tetragonal Ag₂CdSiSe₄ in I4̄2m, no. 121 by r²SCAN => Kurtz–Perry effective second-harmonic generation coefficient d_KP 17.6 pm/V, largest nonlinear optical coefficient d with fundamental and second harmonic polarised in the same direction 24.1 pm/V, Miller δ 0.073 pm/V
Y2WO6 in P212121 by r²SCAN => Kurtz–Perry effective second-harmonic generation coefficient d_KP 0.51 pm/V, largest nonlinear optical coefficient d with fundamental and second harmonic polarised in the same direction 0.69 pm/V, Miller δ 0.014 pm/V
CaBi2HfO6 in R3 by r²SCAN => Kurtz–Perry effective second-harmonic generation coefficient d_KP 8.12 pm/V, largest nonlinear optical coefficient d with fundamental and second harmonic polarised in the same direction 10.9 pm/V, Miller δ 0.125 pm/V
Ba3Zn3(TeO6)(PO4)2 in P321 by r²SCAN => Kurtz–Perry effective second-harmonic generation coefficient d_KP 0.93 pm/V, largest nonlinear optical coefficient d with fundamental and second harmonic polarised in the same direction 1.35 pm/V, Miller δ 0.095 pm/V
CaLaGaO4 in Pnma by r²SCAN => Kurtz–Perry effective second-harmonic generation coefficient d_KP 0.00 pm/V, largest nonlinear optical coefficient d with fundamental and second harmonic polarised in the same direction 0.00 pm/V
orthorhombic IO₂F in P2₁2₁2₁, no. 19 by r²SCAN => Kurtz–Perry effective second-harmonic generation coefficient d_KP 5.91 pm/V, largest nonlinear optical coefficient d with fundamental and second harmonic polarised in the same direction 8.07 pm/V, Miller δ 0.196 pm/V
InTe in P-6m2 by r²SCAN => Kurtz–Perry effective second-harmonic generation coefficient d_KP 44.9 pm/V, largest nonlinear optical coefficient d with fundamental and second harmonic polarised in the same direction 65.0 pm/V, Miller δ 0.104 pm/V
triclinic InSe₃ in P1, no. 1 by r²SCAN => Kurtz–Perry effective second-harmonic generation coefficient d_KP 70.0 pm/V, largest nonlinear optical coefficient d with fundamental and second harmonic polarised in the same direction 113 pm/V, Miller δ 0.164 pm/V
SrLa2Se4 in I-42d by r²SCAN => Kurtz–Perry effective second-harmonic generation coefficient d_KP 6.37 pm/V, largest nonlinear optical coefficient d with fundamental and second harmonic polarised in the same direction 8.71 pm/V, Miller δ 0.024 pm/V
orthorhombic Ca₃(BH₄)₃(BO₃) in Cmc2₁, no. 36 by r²SCAN => Kurtz–Perry effective second-harmonic generation coefficient d_KP 0.45 pm/V, largest nonlinear optical coefficient d with fundamental and second harmonic polarised in the same direction 0.73 pm/V, Miller δ 0.071 pm/V
rhombohedral SiP₂Se₆ in R3, no. 146 by r²SCAN => Kurtz–Perry effective second-harmonic generation coefficient d_KP 40.1 pm/V, largest nonlinear optical coefficient d with fundamental and second harmonic polarised in the same direction 57.8 pm/V, Miller δ 0.102 pm/V
orthorhombic NaInBr₄ in P2₁2₁2₁, no. 19 by r²SCAN => Kurtz–Perry effective second-harmonic generation coefficient d_KP 0.56 pm/V, largest nonlinear optical coefficient d with fundamental and second harmonic polarised in the same direction 0.76 pm/V, Miller δ 0.049 pm/V
Ba2TeO5 in C2 by r²SCAN => Kurtz–Perry effective second-harmonic generation coefficient d_KP 0.88 pm/V, largest nonlinear optical coefficient d with fundamental and second harmonic polarised in the same direction 1.48 pm/V, Miller δ 0.114 pm/V
Tl3TaSe4 in I-43m by r²SCAN => Kurtz–Perry effective second-harmonic generation coefficient d_KP 11.1 pm/V, largest nonlinear optical coefficient d with fundamental and second harmonic polarised in the same direction 15.2 pm/V, refr. index 2.69, Miller δ 0.046 pm/V
monoclinic C₆H₃KN₂O₄ in Cc, no. 9 by r²SCAN => Kurtz–Perry effective second-harmonic generation coefficient d_KP 0.04 pm/V, largest nonlinear optical coefficient d with fundamental and second harmonic polarised in the same direction 0.06 pm/V, Miller δ 0.009 pm/V
orthorhombic BaCaMgP₂ in Cmc2₁, no. 36 by r²SCAN => Kurtz–Perry effective second-harmonic generation coefficient d_KP 15.4 pm/V, largest nonlinear optical coefficient d with fundamental and second harmonic polarised in the same direction 34.5 pm/V, Miller δ 0.056 pm/V
Ba4Nb2WO12 in R3m by r²SCAN => Kurtz–Perry effective second-harmonic generation coefficient d_KP 1.40 pm/V, largest nonlinear optical coefficient d with fundamental and second harmonic polarised in the same direction 3.18 pm/V, Miller δ 0.030 pm/V
stannite Cu2ZnGeS4 in I-42m by r²SCAN => Kurtz–Perry effective second-harmonic generation coefficient d_KP 38.6 pm/V, largest nonlinear optical coefficient d with fundamental and second harmonic polarised in the same direction 52.7 pm/V, Miller δ 0.107 pm/V
monoclinic GaAlS₃ in Cc, no. 9 by r²SCAN => Kurtz–Perry effective second-harmonic generation coefficient d_KP 5.36 pm/V, largest nonlinear optical coefficient d with fundamental and second harmonic polarised in the same direction 8.37 pm/V, Miller δ 0.087 pm/V
tetragonal CdZnSe₂ in P4̄m2, no. 115 by r²SCAN => Kurtz–Perry effective second-harmonic generation coefficient d_KP 22.5 pm/V, largest nonlinear optical coefficient d with fundamental and second harmonic polarised in the same direction 30.8 pm/V, Miller δ 0.136 pm/V
orthorhombic Ba(NH₃)₂(BH₄)₂ in Pnc2, no. 30 by r²SCAN => Kurtz–Perry effective second-harmonic generation coefficient d_KP 0.13 pm/V, largest nonlinear optical coefficient d with fundamental and second harmonic polarised in the same direction 0.19 pm/V, Miller δ 0.040 pm/V
SrLa2Te4 in I-42d by r²SCAN => Kurtz–Perry effective second-harmonic generation coefficient d_KP 10.9 pm/V, largest nonlinear optical coefficient d with fundamental and second harmonic polarised in the same direction 14.9 pm/V, Miller δ 0.019 pm/V
MgZn4Se5 in P3m1 by r²SCAN => Kurtz–Perry effective second-harmonic generation coefficient d_KP 8.63 pm/V, largest nonlinear optical coefficient d with fundamental and second harmonic polarised in the same direction 15.8 pm/V, Miller δ 0.075 pm/V
spinel CuAl₅S₈ by r²SCAN => Kurtz–Perry effective second-harmonic generation coefficient d_KP 5.04 pm/V, largest nonlinear optical coefficient d with fundamental and second harmonic polarised in the same direction 6.88 pm/V, refr. index 2.474, Miller δ 0.038 pm/V